Computed values

cubic Cs4I3F in Pm-3m, no. 221 | DFT-LDA | relative permittivity εr (electronic contribution, averaged over directions): 2.841 | polarization-averaged long-wavelength refractive index: 1.686 | ne − no: 0.000
triclinic TiTlCs2Br6 in P-1, no. 2 | r²SCAN+U+rVV10 | convex hull distance ΔE_hull: 28 meV per atom | volumetric mass density: 4.55 g/cm³ | formation enthalpy with spin-orbit coupling: -1.595 eV/atom
wurtzite BeO in P63mc, vacancy of O next to interstitial H | PBE0 (remark: the atom fills the vacancy) | association energy (energy released on pairing) for V(O)[0] + H(i)[+] → (V(O)–H(i))[+]: 3.86 eV
C4H4Cl4O3 in P21/c | r²SCAN+rVV10 | electron effective mass me* at 11° from the (001) normal: 49 m_0
rhombohedral Zn7Nb6 in R-3m, no. 166 | r2SCAN meta-GGA | second-order elastic constant C11: 299 GPa | second-order elastic constant C12: 89.4 GPa | second-order elastic constant C13: 93.2 GPa | second-order elastic constant C33: 311 GPa | second-order elastic constant C44: 91.1 GPa | second-order elastic constant C14: -2.0 GPa
Ge2SSe in P3m1, Sb substituting for Se, 1 in 9 | r²SCAN+rVV10 (remark: doubtful: it includes the strain energy of another functional's geometry) | substitution energy: 0.9 eV
rhombohedral GeSb2Te4 (GST-124) in R3m, no. 160 | r²SCAN+rVV10 | Vzz at the Ge nucleus: -2.09 ×10²¹ V/m² | EFG asymmetry parameter η at the Ge site: 0.00 | modulus of the germanium nuclear quadrupole coupling e²Qq/h: 9.88 MHz | Ge NQR frequency ν_NQR (highest line): 1.65 MHz
Na3CdF6 in R-3 | r2SCAN meta-GGA | volume per atom: 15 Å³/atom